Q: What does DFT-r2SCAN give for LaCoAl (Pnma)?
A: The nearest neighbours (Co–Al) is 2.48 Å and the nearest neighbours (La–Co) is 2.88 Å.

Q: What does DFT-r2SCAN give for Ti10Ge3Sb3 (P-62m)?
A: The mean Bader charge (Ti) is 1.04 e, the mean Bader charge (Ge) is -1.75 e and the mean Bader charge (Sb) is -1.72 e.